First-principles data

Formula  Space group  Case  Theory  Result
stannite-type Cu₂ZnSnSe₄  -  ε_biax = -2% in the (110) plane  LDA  E_strained − E_unstrained 6.863 meV per atom; mean biaxial stress (tension positive) -2.455 GPa
monoclinic MgPTe₃  C2/m  -  HSE06+SOC  intrinsic Seebeck coefficient at 900 K with DOS scattering -525 μV K⁻¹